Simulation summary

At the r2SCAN with HSE06's shift level, amorphous GeSiTeSe (atomic ratio Ge:Si:Te:Se = 13:23:35:29) (remark: a learned potential made the glass) shows a refractive index (1550 nm) of 2.756.

At the r2SCAN with HSE06's shift level, amorphous Sb18In12Ge11Te59 (remark: a learned potential made the glass) shows a refractive index (1550 nm) of 4.688.